A 2D form of Ga2 Se1 Te1 in R3m, no. 160 (number of layers: 1) was studied in PBE+D3(BJ), where its cleavage energy E_cl equals 0.31 J/m². Within LDA, a 2D form of B1 N1 in P-6m2, no. 187 (layer count 2) is found to have a cleavage energy E_cl of 0.36 J/m². A 2D form of Pt3 S5 Se1 in R3, no. 146 (number of layers: 1) was studied in MACE-MPA-0+D3(BJ) (machine-learned potential), where its cleavage energy E_cl equals 0.68 J/m². A sheet of Mo2SSe3 in P2/m (1 layer) was studied in r²SCAN+D3(BJ), where its cleavage energy E_cl equals 0.44 J/m². Within rev-vdW-DF2, a sheet of InB2N3 in R-3c (1 layer) is found to have a cleavage energy E_cl of 0.42 J/m². A 2D form of Ge1 Hg2 O4 in Fddd, no. 70 (layer count 2) was studied in PET-OMat-S+D3(BJ) (machine-learned potential), where its cleavage energy E_cl equals 0.73 J/m². A sheet of CaCdI4 in P2/m (1 layer) was studied in PBE+D3(BJ), where its cleavage energy E_cl equals 0.21 J/m². A sheet of PdBr2 in R-3m (1 layer) was studied in LDA, where its cleavage energy E_cl equals 0.37 J/m². A 2D form of Bi1 Sb1 Sn1 Te4 in R3m, no. 160 (layer count 2) was studied in LDA, where its cleavage energy E_cl equals 0.37 J/m². A 2D form of F4 Pb1 in I4/mmm, no. 139 (layer count 3) was studied in PET-OMat-S+D3(BJ) (machine-learned potential), where its cleavage energy E_cl equals 0.37 J/m². A 2D form of Mo1 Se4 W1 in Pmma, no. 51 (layer count 2) was studied in r²SCAN+D3(BJ), where its cleavage energy E_cl equals 0.47 J/m². A 2D form of Re1 Se4 W1 in Cm, no. 8 (number of layers: 1) was studied in PBE+D3(BJ), where its cleavage energy E_cl equals 0.58 J/m². A 2D form of Mo1 Se1 Te1 in P6_3mc, no. 186 (number of layers: 1) was studied in LDA, where its cleavage energy E_cl equals 0.28 J/m². Within PBE+D3(BJ), a 2D form of Ga1 S1 in R3m, no. 160 (layer count 2) is found to have a cleavage energy E_cl of 0.31 J/m². A sheet of HfSeTe in P3m1 (2 layers) was studied in PBE+D3(BJ), where its cleavage energy E_cl equals 0.47 J/m². A sheet of TiBr3 in R-3 (2 layers) was studied in PBE+D3(BJ), where its cleavage energy E_cl equals 0.27 J/m². A 2D form of Hf1 S1 Se5 Sn2 in Cm, no. 8 (layer count 2) was studied in PBE+D3(BJ), where its cleavage energy E_cl equals 0.37 J/m². A 2D form of Ge1 S2 Se2 Sn1 in Pm, no. 6 (layer count 2) was studied in PBE+D3(BJ), where its cleavage energy E_cl equals 0.37 J/m². A sheet of O1-CoO2 in P-3m1 (1 layer) was studied in r²SCAN+D3(BJ), where its cleavage energy E_cl equals 0.36 J/m². A 2D form of S1 Te1 Ti1 in P3m1, no. 156 (layer count 2) was studied in PBE+D3(BJ), where its cleavage energy E_cl equals 0.57 J/m². A 2D form of α-SnO in P4/nmm, no. 129 (layer count 3) was studied in PBE+D3(BJ), where its cleavage energy E_cl equals 0.58 J/m². A 2D form of rhombohedral Sb2Se3 (number of layers: 1) was studied in SevenNet-0+D3(BJ) (machine-learned potential), where its cleavage energy E_cl equals 0.42 J/m². A 2D form of Ga1 Sb1 Te3 in R3m, no. 160 (number of layers: 1) was studied in PBE+D3(BJ), where its cleavage energy E_cl equals 0.51 J/m². A 2D form of C1 O2 Ti2 in I-4m2, no. 119 (number of layers: 1) was studied in optB88-vdW, where its cleavage energy E_cl equals 0.54 J/m².